DFT results

* AlGa4As4Sb (R3m, #160): r2SCAN+rVV10 volume of the unit cell (hexagonal axes) 711.1 Å³, number of atoms in the cell 30
* Ga5P2AsSb2 (I-4m2): r²SCAN volume of the unit cell 479.5 Å³, number of formula units Z 2